Simulation summary

Formula & Space group & Case & Functional & Remark & Result \\
\hline
Mn & I-43m & dilute Cu solute & r2SCAN & it replaces Mn & heat of solution from its element -0.16 eV; change of volume -0.5 Å³ per solute atom \\
Sr2NiUO6 & P21/c & - & r²SCAN+U & - & bulk modulus 130 GPa \\
Mo3AuN & Pm-3m & - & r2SCAN & - & field gradient Vzz (Mo) -11.6 ×10²¹ V/m²; field gradient's asymmetry (Mo) 0.00; quadrupole coupling size (Mo) 6.18 MHz; highest NQR line (Mo) 1.85 MHz; field gradient Vzz (Au) 0.00 ×10²¹ V/m²; field gradient Vzz (N) 0.00 ×10²¹ V/m² \\
Zn$_{0.75}$Mg$_{0.25}$Al$_2$O$_4$ & #227 & random mixed crystal & r2SCAN & - & volume 9.4 Å³/atom \\
CaNi3ZnAl & P2/m & -0.5% uniaxial strain along [100] & HISS & - & computed band gap 0.00 eV \\
Cl6 Zn1 & #2 & - & r²SCAN+rVV10 & - & mean Bader charge (Zn) 1.22 e; mean Bader charge (Cl) -0.20 e \\
Al1 Te1 & #12 & - & HSE06+D3(BJ) & - & volume 29.5 Å³/atom \\
Ag1 Cs2 F4 & #64 & - & r2SCAN & - & energy above hull 0.0 meV/atom; cohesive energy 3.43 eV/atom; density 5.02 g/cm³ \\